First-principles data

crystal  space group  theory  result
orthorhombic KNiPaS3 (potassium nickel protactinium sulfide)  Cmcm  DFT-r2SCAN  ⟨q_Bader⟩(K) 0.83 e; ⟨q_Bader⟩(Ni) 0.27 e; ⟨q_Bader⟩(Pa) 2.20 e; ⟨q_Bader⟩(S) -1.10 e
orthorhombic La-Pt-Al compound La3Pt2Al9  Immm  DFT-r2SCAN  ⟨q_Bader⟩(La) 1.32 e; ⟨q_Bader⟩(Pt) -3.66 e; ⟨q_Bader⟩(Al) 0.37 e
orthorhombic Y3RhPd2In2Sn  Amm2  DFT-r2SCAN  ⟨q_Bader⟩(Y) 1.68 e; ⟨q_Bader⟩(Rh) -1.25 e; ⟨q_Bader⟩(Pd) -1.53 e; ⟨q_Bader⟩(In) -0.22 e; ⟨q_Bader⟩(Sn) -0.31 e
orthorhombic BaAgPuTe3 (barium silver plutonium telluride)  Cmcm  r2SCAN+rVV10  ⟨q_Bader⟩(Ag) 0.00 e; ⟨q_Bader⟩(Ba) 1.42 e; ⟨q_Bader⟩(Pu) 1.59 e; ⟨q_Bader⟩(Te) -1.00 e
monoclinic Cr2(PO4)Br  P21/c  r2SCAN+U  ⟨q_Bader⟩(Cr) 1.48 e; ⟨q_Bader⟩(P) 3.89 e; ⟨q_Bader⟩(O) -1.54 e; ⟨q_Bader⟩(Br) -0.70 e
tetragonal Ti-Pd-Zn compound Ti2Pd9Zn  P4/mmm  DFT-r2SCAN  ⟨q_Bader⟩(Ti) 1.59 e; ⟨q_Bader⟩(Pd) -0.41 e; ⟨q_Bader⟩(Zn) 0.52 e
monoclinic Ba-In-Sn compound Ba5In2Sn5  C2/m  DFT-r2SCAN  ⟨q_Bader⟩(Ba) 1.18 e; ⟨q_Bader⟩(In) -0.24 e; ⟨q_Bader⟩(Sn) -1.09 e
tetragonal Mo-Ga compound Mo2Ga5  P4/mbm  DFT-r2SCAN  ⟨q_Bader⟩(Mo) 0.18 e; ⟨q_Bader⟩(Ga) -0.07 e
Ta2WCo9  P4/mmm  DFT-r2SCAN  ⟨q_Bader⟩(Ta) 1.27 e; ⟨q_Bader⟩(W) 0.75 e; ⟨q_Bader⟩(Co) -0.37 e
orthorhombic Bi2CoSbO8  Cmmm  r2SCAN+U  ⟨q_Bader⟩(Bi) 2.45 e; ⟨q_Bader⟩(Co) 1.49 e; ⟨q_Bader⟩(Sb) 3.03 e; ⟨q_Bader⟩(O) -1.18 e
tetragonal Ir-Au-Ga compound Ir2AuGa2  P4/mbm  DFT-r2SCAN  ⟨q_Bader⟩(Ir) -0.73 e; ⟨q_Bader⟩(Au) -0.15 e; ⟨q_Bader⟩(Ga) 0.81 e
KLiRuBr6  P312  r2SCAN+rVV10  ⟨q_Bader⟩(K) 0.85 e; ⟨q_Bader⟩(Li) 0.90 e; ⟨q_Bader⟩(Ru) 1.13 e; ⟨q_Bader⟩(Br) -0.48 e
orthorhombic Hf4PdC2 (hafnium palladium carbide)  Cmcm  DFT-r2SCAN  ⟨q_Bader⟩(Hf) 1.64 e; ⟨q_Bader⟩(Pd) -2.11 e; ⟨q_Bader⟩(C) -2.23 e
hexagonal Sc3Zr2Sb3 (scandium zirconium antimonide)  P63/mcm  DFT-r2SCAN  ⟨q_Bader⟩(Sc) 1.33 e; ⟨q_Bader⟩(Zr) 0.94 e; ⟨q_Bader⟩(Sb) -1.96 e
orthorhombic Fe-Zn-Al compound Fe4ZnAl5  Pmmm  DFT-r2SCAN  ⟨q_Bader⟩(Fe) -1.48 e; ⟨q_Bader⟩(Zn) -0.75 e; ⟨q_Bader⟩(Al) 1.34 e
monoclinic YScTe3 (yttrium scandium telluride)  P21/m  r2SCAN+rVV10  ⟨q_Bader⟩(Y) 1.82 e; ⟨q_Bader⟩(Sc) 1.70 e; ⟨q_Bader⟩(Te) -1.17 e